Hf2BC (Amm2) by r2SCAN+SOC => conventional cell volume 96.96 Å³, number of formula units Z 2
monoclinic MnCo2Se6 (#12) by rVV10 => unit cell volume (Z = 2) 350.7 Å³
monoclinic AgAu5Sn2 (#6) by MACE-MPA-0 (machine-learned potential) (remark: doubtful: it relaxed to a cell whose proportions differ from the given one's by over 8%) => unit-cell volume (Z = 1) 158.4 Å³, volume per atom 19.80 Å³
rhombohedral CaPbN2 (#166) by DFT (r2SCAN) => unit cell volume (hexagonal axes, Z = 3) 172.2 Å³, volume per atom 14.35 Å³
tetragonal ordered Ga0.5In0.5N (#123) by LAK => cell volume 45.99 Å³, number of atoms in the cell 4
tetragonal K2Mg2SbBi (#99) by PET-OMat-S (machine-learned potential) => cell volume 202.1 Å³, number of atoms in the cell 6, volume per atom 33.68 Å³
tetragonal Ba2CuN2 (#139) by DFT-PBEsol => cell volume V (10 atoms) 205.9 Å³
monoclinic Ca8Y7Bi8RhSe32 (#12) by HSEsol => unit-cell volume (112 atoms) 3087 Å³
HfPt2S6 (C2/m) by r2SCAN+D3(BJ) => cell volume V (Z = 2) 371.8 Å³
rhombohedral SnBi2 (#166) by DFT (r2SCAN) => cell volume (hexagonal axes, Z = 18) 2061 Å³
trigonal Al3B3Sb4As2 (#156) by DFT-PBEsol => volume of the unit cell (Z = 1) 257.5 Å³, volume per atom 21.46 Å³
rhombohedral Al4PAs2Sb (#160) by DFT (LDA) => unit cell volume (hexagonal axes) 560.8 Å³, number of formula units Z 3